We ran r2SCAN+rVV10 on TaS2 (P63/mmc) (layer: kind 1 of 2) and found that its E_exf is 24.2 meV/Å^2, its exfoliation energy is 78 meV/atom, its N(E_F) of the monolayer is 0.47 per eV per atom, its monolayer WF is 5.16 eV and its monolayer thickness t (top to bottom atomic plane) is 3.04 Å.
When CoTeO3 (R-3) is calculated with r2SCAN+U+rVV10, the E_exf is 17.7 meV/Å^2.
When Sr2Ni2Ge (R-3m) is calculated with r2SCAN+rVV10, the E_exf is 50.0 meV/Å^2, the exfoliation energy is 145 meV/atom, the interlayer binding energy for an energetically more favourable stacking is 57.8 meV/Å^2, the N(E_F) of the monolayer is 0.72 per eV per atom and the monolayer WF is 3.24 eV.
When GeSbTe3 (R3m) is calculated with r2SCAN+rVV10, the E_exf is 23.6 meV/Å^2, the exfoliation energy is 69 meV/atom, the N(E_F) of the monolayer is 0.46 per eV per atom, the vacuum potential jump across the isolated layer is 0.11 eV and the monolayer thickness t (top to bottom atomic plane) is 7.25 Å.
We ran r2SCAN+D4 on AsTe2 (C2/m) and found that its E_exf is 16.0 meV/Å^2 and its exfoliation energy without dispersion correction is 3.9 meV/Å^2.
When CoTa2S5 (Cmcm) is calculated with r2SCAN+rVV10, the E_exf is 19.5 meV/Å^2, the exfoliation energy is 62 meV/atom and the ionisation energy of the monolayer is 5.74 eV.
When KAg (R-3m) is calculated with r2SCAN+rVV10, the E_exf is 12.2 meV/Å^2.
We ran r2SCAN+rVV10 on Tl2Ge3S4 (P-3m1) (orbitals: Ge S Tl) and found that its E_exf is 24.0 meV/Å^2, its Ge s-orbital character of the VBM in the freestanding monolayer is 23 %, its Ge p-orbital character of the VBM in the freestanding monolayer is 11 %, its S s-orbital character of the VBM in the freestanding monolayer is 10 %, its S p-orbital character of the VBM in the freestanding monolayer is 41 % and its Tl s-orbital character of the VBM in the freestanding monolayer is 0.00 %.